DFT results

AMSET without the carriers' screening of phonons (r²SCAN's bands fitted to HSE06's, with spin-orbit coupling) gives ordered Cs0.5Na0.5GaH4 in R-3 a Fröhlich scattering fraction for electrons in the impurity-free crystal at 600 K of 98 %, a ratio of the maximum n-type power factor along the best axis to the worst-axis power factor at the same carrier concentration (AMSET, 600 K) of 1.1, a peak n-type thermoelectric power factor S²σ at 600 K along the most favorable axis, from AMSET of 4.2 μW/(cm K²), an electrical conductivity σ calculated with AMSET for 10¹⁹ cm⁻³ electron doping at 600 K of 5 S/cm and an electron mobility at n = 10¹⁹ cm⁻³ and 600 K (AMSET) of 3 cm²/(V s).
AMSET without the carriers' screening of phonons (r²SCAN's bands fitted to HSE06's, with spin-orbit coupling) predicts that YScSe3 in Cmcm has a Fröhlich scattering fraction for electrons in the impurity-free crystal at 600 K of 99 %, a ratio of the maximum n-type power factor along the best axis to the worst-axis power factor at the same carrier concentration (AMSET, 600 K) of 2.3, a peak n-type thermoelectric power factor S²σ at 600 K along the most favorable axis, from AMSET of 7.9 μW/(cm K²), an electrical conductivity σ calculated with AMSET for 10¹⁹ cm⁻³ electron doping at 600 K of 25 S/cm and an electron mobility at n = 10¹⁹ cm⁻³ and 600 K (AMSET) of 16 cm²/(V s).